Within DFT-r2SCAN, La4CoSn8 in Pmm2 is found to have a total magnetic moment of 0.00 μB/formula unit.